Simulation summary

r2SCAN+rVV10 run on LiSi6S in R-3m finished: ΔE vs. competing phases = 39 meV/atom
r2SCAN run on FeTiAs in I4/mmm finished: ΔE vs. competing phases = 10 meV/atom